V_O in Ag6Mo10O33 [P-1, #2] (2i Wyckoff site with reduced coordinates (0.11, 0.67, 0.02)) was studied in r²SCAN with HSE06 band edges (remark: further charges may be stable), where its zero phonon line (hole capture at charge +1) equals 2.11 eV, its relaxation energy (hole capture at charge +1) equals 0.62 eV, its mean phonon energy (hole capture at charge +1) equals 65 meV, its classical barrier to nonradiative capture (hole capture at charge +1) equals 0.90 eV, its emission peak if radiative (hole capture at charge +1) equals 1.49 eV and its emission width at 300 K (hole capture at charge +1) equals 0.51 eV. Ge_Ca in Ca2Ge7O16 [P-4b2, #117] was studied in r²SCAN with HSE06 band edges (remark: further charges may be stable), where its zero phonon line (electron capture at charge +1) equals 2.89 eV, its relaxation energy (electron capture at charge +1) equals 1.23 eV, its mean phonon energy (electron capture at charge +1) equals 59 meV, its classical barrier to nonradiative capture (electron capture at charge +1) equals 0.56 eV, its emission peak if radiative (electron capture at charge +1) equals 1.66 eV and its emission width at 300 K (electron capture at charge +1) equals 0.70 eV. Within r²SCAN+rVV10 with HSE06 band edges, Dy_Zn in zinc metaarsenite (ZnAs2O4) [P2_1/c, #14] is found to have a zero phonon line (hole capture at charge 0) of 3.48 eV, a relaxation energy (hole capture at charge 0) of 1.40 eV, a mean phonon energy (hole capture at charge 0) of 41 meV, a classical barrier to nonradiative capture (hole capture at charge 0) of 0.77 eV, an emission peak if radiative (hole capture at charge 0) of 2.08 eV and an emission width at 300 K (hole capture at charge 0) of 0.70 eV. Within r²SCAN+rVV10 with HSE06 band edges, v_As in monoclinic diarsenic tritelluride (4i Wyckoff site with reduced coordinates (0.12, 0, 0.44)) (remark: From another starting structure this defect rearranged the whole cell, so a lower form exists, its energies are upper limits, and its levels may be wrong) is found to have a zero phonon line (electron capture at charge -2) of 0.58 eV. Within r²SCAN with HSE06 band edges, I_Se in pyrite-type MgSe2 [Pa-3, #205] is found to have a zero phonon line (hole capture at charge -1) of 1.66 eV, a relaxation energy (hole capture at charge -1) of 0.52 eV, a mean phonon energy (hole capture at charge -1) of 21 meV, a lower bound on the Huang Rhys factor (hole capture at charge -1) of 24.3, a classical barrier to nonradiative capture (hole capture at charge -1) of 0.63 eV and an emission peak if radiative (hole capture at charge -1) of 1.14 eV. H vacancy in KBH4 [P42/nmc] was studied in r²SCAN with HSE06 band edges, where its zero phonon line (electron capture at charge +1) equals 4.15 eV, its relaxation energy (electron capture at charge +1) equals 0.97 eV, its mean phonon energy (electron capture at charge +1) equals 60 meV, its lower bound on the Huang Rhys factor (electron capture at charge +1) equals 16.3, its classical barrier to nonradiative capture (electron capture at charge +1) equals 2.60 eV and its emission peak if radiative (electron capture at charge +1) equals 3.18 eV. F_O in double perovskite MoO6Sr2Zn [I4/m, #87] (8h position, fractional coordinates 0.22, 0.3, 0) was studied in r²SCAN with HSE06 band edges (remark: further charges may be stable), where its zero phonon line (hole capture at charge 0) equals 3.04 eV, its relaxation energy (hole capture at charge 0) equals 0.80 eV, its mean phonon energy (hole capture at charge 0) equals 76 meV, its lower bound on the Huang Rhys factor (hole capture at charge 0) equals 10.6, its classical barrier to nonradiative capture (hole capture at charge 0) equals 1.56 eV and its emission peak if radiative (hole capture at charge 0) equals 2.23 eV. Within r²SCAN with HSE06 band edges, Cu on Mg's site in LiMg2RuH7 [P63/mmc] (remark: further charges may be stable) is found to have a zero phonon line (electron capture at charge +3) of 3.28 eV, a relaxation energy (electron capture at charge +3) of 1.48 eV, a mean phonon energy (electron capture at charge +3) of 64 meV, a classical barrier to nonradiative capture (electron capture at charge +3) of 0.55 eV, an emission peak if radiative (electron capture at charge +3) of 1.80 eV and an emission width at 300 K (electron capture at charge +3) of 0.79 eV.